trigonal Ca2Au2AsSb [P3m1] was studied in optB88-vdW, where its unit cell volume equals 144.7 Å³ and its number of formula units Z equals 1.
Within MACE-MPA-0 (machine-learned potential), cubic TaHf2 [Fd-3m] is found to have a unit cell volume (Z = 8) of 491.0 Å³.
Ba2Ag5SbSe5S [Cm] was studied in SevenNet-0 (machine-learned potential), where its conventional cell volume equals 736.9 Å³ and its number of formula units Z equals 2.
Within HSE06, monoclinic BaSr4CaO6 [C2/m] is found to have a unit-cell volume of 412.8 Å³, a number of formula units Z of 2 and a volume per atom of 17.20 Å³.
tetragonal Cd2TeSe [P-4m2] was studied in PET-MAD-S 1.6 (machine-learned potential), where its volume of the conventional unit cell equals 128.1 Å³, its number of formula units Z equals 1 and its volume per atom equals 32.02 Å³.
CoAg5 [P4/mmm] was studied in r²SCAN, where its conventional cell volume equals 98.02 Å³ and its number of formula units Z equals 1.
tetragonal SrCu2O4 [P4/mnc] was studied in r²SCAN+U, where its unit cell volume (Z = 2) equals 195.4 Å³.
Within SevenNet-0 (machine-learned potential), TiNiGeSi [Pmn21] is found to have a conventional cell volume (8 atoms) of 113.2 Å³.
Within r²SCAN, tetragonal PtPd3Ni4 [I4/mmm] is found to have a unit cell volume of 207.2 Å³ and a number of atoms in the cell of 16.
Within HSE03, Sc3Pd2Ni [P4/mmm] is found to have a volume of the conventional unit cell of 103.5 Å³, a number of formula units Z of 1 and a volume per atom of 17.24 Å³.
orthorhombic Cs2SrI3Cl [Immm] was studied in r²SCAN+D4, where its cell volume equals 700.1 Å³ and its number of atoms in the cell equals 14.
Within r²SCAN, Pb2SbTe [P4/nmm] is found to have a volume of the conventional unit cell of 266.7 Å³ and a number of atoms in the cell of 8.